Simulation summary

[DFT-HSE06] O66.67Ti33.33 glass, point defect Mo_Ti, arithmetic mean over sites (remark: this method failed its lab check; a learned potential made the glass): U_eff (q = +1) = 0.48 eV, U_eff (q = 0) = 0.53 eV